[DFT-r2SCAN] Li3Pm2TmSe6 (C2/m) (remark: 4f levels left out): formation energy relative to the convex hull = 4 meV/atom, ρ = 5.52 g/cc
[r2SCAN+U+rVV10] PaMnI6 (C2/m): formation energy relative to the convex hull = 30 meV/atom, ρ = 5.41 g/cc, formation enthalpy with spin-orbit coupling = -0.974 eV atom⁻¹